First-principles data

formula	symmetry	functional	result
orthorhombic Ga2MnSbO8	Cmmm, No. 65	r²SCAN+U	unit cell volume 246.0 Å³; number of formula units Z 2
CdVN2	R-3m	GGA-PBE	unit cell volume (hexagonal axes) 134.2 Å³; number of atoms in the cell 12; volume per atom 11.19 Å³